compound	space group	method	σ_abs/V for a small spherical nanoparticle in water at λ = 400–700 nm [μm²/μm³]	σ_abs/V for a small spherical nanoparticle in water at λ = 700–1350 nm [μm²/μm³]
Ca2RhPd3Sb4	P-4m2	DFT (r2SCAN)	27	5.9